Computed values

Compound, Functional, Remark, Valence band lineup (Mg₀.₁₈₇₅Zn₀.₈₁₂₅O measured from Cd₀.₂₅Zn₀.₇₅O) [eV]
"Mg₀.₁₈₇₅Zn₀.₈₁₂₅O–Cd₀.₂₅Zn₀.₇₅O heterointerface, pseudomorphic on Cd₀.₂₅Zn₀.₇₅O(0001)", HSE06 + spin-orbit coupling, this method failed a lab check: barrier for holes, -0.245